First-principles data

Na2BiNbO6 (P21/c), start: r²SCAN, carriers: electrons by G₀W₀@r2SCAN => minimum eigenvalue of the G0W0 electron effective mass tensor 0.37 mₑ, me* (G0W0, heaviest direction) 0.42 mₑ, assured electron density-of-states effective mass (G0W0) 0.39 mₑ, G0W0 Fermi surface complexity factor for electrons 1.7, assured G₀W₀ conduction-band complexity factor 1